crystal, symmetry, functional, result
orthorhombic SnSiO4, "Cmmm, orthorhombic", DFT-PBEsol, unit cell volume 119.4 Å³; number of atoms in the cell 12
orthorhombic Cs5GdS4, "I222, orthorhombic", DFT-PBE, unit cell volume (20 atoms) 923.6 Å³